{"formula": "LiMg2ReN4", "sg": "Pmn21", "xc": "r2SCAN shifted to the HSE06 gap", "photon energy at which the direct absorption coefficient reaches 1 μm⁻¹ [eV]": 4.02, "calculated optical absorption onset relative to Eg [eV]": 0.06, "photon energy at which the direct absorption coefficient reaches 10 μm⁻¹ [eV]": 4.07, "direct absorption coefficient at 589 nm [per μm]": 0.00, "ideal solar conversion efficiency of a 0.5 micron thick PV cell without phonon-assisted absorption [%]": 0.0}
{"formula": "tetragonal scandium platinum silicide Sc2PtSi2", "sg": "P4/mbm", "xc": "r2SCAN", "compression modulus [GPa]": 141}
{"formula": "monoclinic lithium manganese iron oxide Li4MnFe3O8", "sg": "C2/m", "xc": "r2SCAN+U", "ΔEf [eV/atom]": -1.97}
{"formula": "hexagonal Mg2Zr3Pd3 intermetallic", "sg": "P63/mcm", "xc": "r2SCAN", "ε′(633 nm)": -5.3, "optical dielectric constant (imaginary part, 633 nm)": 21}
{"formula": "orthorhombic ScZnGa intermetallic", "sg": "Imm2", "xc": "r2SCAN", "shear modulus [GPa]": 68.4, "tensile modulus [GPa]": 163, "transverse contraction ratio": 0.19, "crystallographic density Dx [g/cm³]": 5.76, "bulk modulus [GPa]": 85.5, "A^U": 0.20}
{"formula": "hexagonal TbCuIn intermetallic", "sg": "P-62m", "xc": "r2SCAN", "imaginary part of the interband dielectric function at 0.5 eV": 30, "imaginary part of the interband dielectric function at 0.75 eV": 43, "imaginary part of the interband dielectric function at 1 eV": 34, "imaginary part of the interband dielectric function at 1.25 eV": 30, "imaginary part of the interband dielectric function at 1.5 eV": 29, "imaginary part of the interband dielectric function at 2 eV": 17}
{"formula": "monoclinic Ca3Pt2Sn4 intermetallic", "sg": "C2/m", "xc": "r2SCAN", "colour parameter L*": 73, "CIELAB a* (+ red, − green)": 4, "CIELAB b*": -6, "chroma C*": 7}
{"formula": "trigonal gold nickel indium antimonide AuNi2InSb", "sg": "P3m1", "xc": "PBEsol+DMFT", "calculated band gap [eV]": 0.00}
{"formula": "orthorhombic scandium uranium telluride ScUTe3", "sg": "Cmcm", "xc": "r2SCAN+rVV10", "occupied Te 5s band center relative to the Fermi level [eV]": -11.44, "5p-projected electron count per Te site in the occupied bands": 4.5, "occupied Te 5p band center relative to the Fermi level [eV]": -3.08}
{"formula": "orthorhombic PuI2Cl", "sg": "Immm", "xc": "r2SCAN+rVV10", "intralayer electron effective mass [m_0]": 4.3, "electron DOS mass mde [m_0]": 10, "effective density of states at the conduction band edge at 300 K [cm^-3]": 8e+20, "spacing of the two lowest conduction bands in the spin channel of the CBM [eV]": 0.00, "separation between Ec↑ and Ec↓ [eV]": 1.69, "effective mass of holes [m_0]": 11}
{"formula": "orthorhombic rubidium platinum protactinium telluride RbPtPaTe3", "sg": "Cmcm", "xc": "r2SCAN + SOC", "valence-band spin-splitting energy [meV]": 0.00, "linear spin-splitting coefficient for holes [eV Å]": 0.00, "conduction-band spin splitting [meV]": 0.00, "spin-splitting parameter α of the conduction band [eV Å]": 0.00}
{"formula": "wurtsalt ZrZnN2", "sg": "P3m1", "xc": "r2SCAN", "effective longitudinal optical phonon frequency [meV]": 74}
{"formula": "tetragonal Hf2ZrRh intermetallic", "sg": "P4/mmm", "xc": "PBEsol", "lowest optical phonon frequency at Γ (imaginary shown as negative) [cm⁻¹]": 82.73}
{"formula": "Rb2GeBr6", "sg": "Fm-3m", "xc": "r2SCAN+rVV10", "crystallographic density Dx [g/cm³]": 4.29, "decomposition energy ΔEd (compound minus competing phases) [meV per atom]": -4, "cohesive energy Ec [eV/atom]": 2.88}
{"formula": "orthorhombic tungsten titanium vanadium oxide WTi2VO8(100)", "sg": "Cmmm", "case": "9.8 Å film", "xc": "PBEsol", "remark": "not the ground state", "calculated band gap [eV]": 0.00}
{"formula": "triclinic C8H9BrN2O4", "sg": "P-1", "xc": "r2SCAN + SOC", "valence-band spin-splitting energy [meV]": 0.00, "linear spin-splitting coefficient for holes [eV Å]": 0.00, "conduction-band spin splitting [meV]": 0.00, "spin-splitting parameter α of the conduction band [eV Å]": 0.00}
{"formula": "Ni7CuZn4", "sg": "P-1", "xc": "r2SCAN", "ΔEf [eV/atom]": -0.10}
{"formula": "trigonal barium magnesium germanide Ba2Mg12Ge7", "sg": "P-3", "xc": "r2SCAN", "bulk modulus divided by modulus of rigidity": 1.24, "longitudinal wave speed cL [km s⁻¹]": 5.28, "transverse elastic wave velocity vt [km s⁻¹]": 3.29, "Debye sound velocity vD [km s⁻¹]": 3.63, "Debye temperature θD [K]": 382, "minimum lattice thermal conductivity [W/(m K)]": 0.83}
{"formula": "monoclinic ordered Ba0.2Ca0.8Te", "sg": "C2/m", "case": "at 300 K", "xc": "r2SCAN+rVV10", "lattice thermal conductivity [W/(m K)]": 3.9, "κL (isotopically pure) [W/(m K)]": 3.9, "κ_lat (grain size 100 nm) [W/(m K)]": 2.5, "phonon thermal diffusivity [mm²/s]": 3.3, "constant-volume heat capacity [MJ/(m³ K)]": 1.18, "anharmonic phonon linewidth as a percentage of phonon frequency (weighted by heat capacity)": 1.6}
{"formula": "tetragonal ordered Zn0.25Hg0.75Se", "sg": "I-42m", "xc": "r2SCAN", "crystallographic density Dx [g/cm³]": 7.381, "mean nearest-neighbor separation [Å]": 2.542, "lattice parameter a [Å]": 6.052, "unit cell dimension c [Å]": 12.08, "mean bond length between the Zn site and its 4 nearest neighbours [Å]": 2.462}
{"formula": "hexagonal zirconium aluminum antimonide Zr5AlSb3", "sg": "P63/mcm", "xc": "r2SCAN", "maximum phonon frequency [cm⁻¹]": 352, "mean phonon frequency [cm⁻¹]": 168, "Debye temperature θD from the average phonon frequency [K]": 322, "largest gap in the phonon spectrum [cm⁻¹]": 31, "ZPE [meV per atom]": 31.2, "specific heat at constant volume at 298 K [J/g·K]": 0.249}
{"formula": "β-Mn-type Al2Mo3C", "case": "+1.6% uniaxial strain along [111], other dimensions held", "xc": "r2SCAN", "electronic density of states near the Fermi level (within about 0.4 eV) [states/eV per atom]": 0.640, "strain-induced change in total energy [meV per atom]": 3.832, "applied uniaxial stress (σ > 0 for tension) [GPa]": 6.006}
{"formula": "triclinic NbTiMg2O5N(01-1)", "sg": "P-1", "xc": "r2SCAN", "surface formation energy [J/m²]": 1.24}
{"formula": "H as an interstitial at the interface of NiSi2(110) on Si(110)", "case": "1.59×10¹⁴ per cm²", "xc": "HSE06", "remark": "another sort of site lies lower; an idealized interface; the same calculation in r2SCAN failed its lab check", "E(interstitial in Si interior) − E(main interface site) [eV]": 1.24, "site preference energy for Si substitution in the interface, measured from the main interface site [eV]": -0.19, "interstitial site energy at the interface, referenced to the main interface site [eV]": 0.00, "energy difference, bulk interstitial in NiSi2 minus principal interface site [eV]": 1.11}
{"formula": "NH4VO(PO4)·H2O", "sg": "P21", "xc": "r2SCAN+U+rVV10 and HSE06", "band center of the strongest IR absorption [cm⁻¹]": 3326, "intensity of the strongest IR band [km/mol]": 2428, "total IR intensity [km/mol]": 15363, "highest polar LO phonon frequency [cm⁻¹]": 3549}
{"formula": "monoclinic NiSeO4 (nickel(II) selenate)", "sg": "C2/c", "xc": "r2SCAN+U", "largest spin magnetic moment in an atom-centered sphere [Bohr magnetons]": 1.70, "average spin splitting in the highest 1 eV of occupied states [eV]": 0.037, "mean spin splitting ⟨ΔEs⟩ of the empty bands (lowest 1 eV) [eV]": 0.010, "ΔE (lowest non-altermagnetic order minus lowest altermagnetic order) [meV per magnetic atom]": -0.1}
{"formula": "hexagonal AgLa3SiS7", "sg": "P63", "xc": "r2SCAN", "highest linear electro-optical (Pockels) coefficient [pm/V]": 0.82, "(n³r)_max [pm/V]": 13.4, "maximum n³r/ε with ε along the applied field [pm/V]": 0.86}
{"formula": "tetragonal MnPtAu2 intermetallic", "sg": "I4/mmm", "xc": "r2SCAN", "worst-axis ρ0λ [×10⁻¹⁶ Ω m²]": 15.9}
{"formula": "rhombohedral potassium beryllium arsenide K4BeAs2", "sg": "R-3m", "xc": "HSE06 + SOC", "intrinsic electrical conductivity divided by the relaxation time at 900 K [×10¹⁸ per Ω m s]": 0.00093}
{"formula": "monoclinic InLaGeS4", "sg": "P21", "xc": "r2SCAN and r2SCAN+rVV10", "remark": "signs depend on the cell's orientation", "electro-optical coefficient r32 [pm/V]": -3.30, "electro-optical coefficient r22 [pm/V]": 2.71, "electro-optical coefficient r12 [pm/V]": -1.52, "electro-optical coefficient r61 [pm/V]": 1.46, "electro-optical coefficient r52 [pm/V]": 0.81, "electro-optical coefficient r43 [pm/V]": 0.47}
{"formula": "tetragonal ScPd2In7 intermetallic", "sg": "I4/mmm", "xc": "LDA", "electronic density of states near the Fermi level (within about 0.2 eV) [states/eV per atom]": 0.321}
{"formula": "orthorhombic NiRh2Pt5 intermetallic", "sg": "Fmmm", "xc": "r2SCAN", "density of states at the Fermi energy [per eV per atom]": 1.05}